Computed values

K₃Na₅S₄ (space group P4̄3m, #215) / r²SCAN+D4 (remark: doubtful: it includes the strain energy of another functional's geometry) / mixing enthalpy with respect to Fm3̄m Na₂S and Fm3̄m K₂S: 61.31 meV atom⁻¹